Calculated properties

r2SCAN predicts that scheelite-type CaWO4 (+4.5% shear deformation between [110] and [001]) has an average distance from each atom to its closest neighbor of 1.898 angstrom, a min. O–1NN distance of 1.796 angstrom and a d_max from O to its first coordination shell of 1.802 angstrom.